Compound, Symmetry, System, Functional, Median phonon MFP for thermal transport [nm], Median vg of heat-carrying phonons [km s⁻¹], Median relaxation time τ of the heat carriers [ps]
Mg₂Te₂O₇, "Cm, #8", at T = 600 K, r2SCAN, 6.7, 2.7, 2.3
double perovskite WMgGdNaO₆, -, at T = 600 K, r2SCAN, 23, 2.9, 7.0